DFT results

1. CrCo₂Rh (I4̄m2): DFT-r2SCAN fractional change in magnetic moment per fractional change in volume 1.27, hydrostatic bulk modulus 174 GPa
2. Sr2NiPd4Sn3 (P-4m2): DFT-r2SCAN fractional change in magnetic moment per fractional change in volume 4.30, hydrostatic bulk modulus 78.4 GPa
3. La₂Zn (I4/mmm): DFT-r2SCAN fractional change in magnetic moment per fractional change in volume 0.63, hydrostatic bulk modulus 36.0 GPa
4. Ti₄MoBi₂ (I4/mcm): DFT-r2SCAN fractional change in magnetic moment per fractional change in volume 1.12, hydrostatic bulk modulus 79.7 GPa
5. HfTi₂CuN (P4/mmm): DFT-r2SCAN fractional change in magnetic moment per fractional change in volume 3.35, hydrostatic bulk modulus 175 GPa
6. MnFeAs (P6̄2m): DFT-r2SCAN fractional change in magnetic moment per fractional change in volume 0.92, hydrostatic bulk modulus 84.4 GPa
7. Sr2Rh3Cu (R-3m): DFT-r2SCAN fractional change in magnetic moment per fractional change in volume 2.51, hydrostatic bulk modulus 99.7 GPa
8. CoRuIr₂ (P4/mmm): DFT-r2SCAN fractional change in magnetic moment per fractional change in volume 1.84, hydrostatic bulk modulus 309 GPa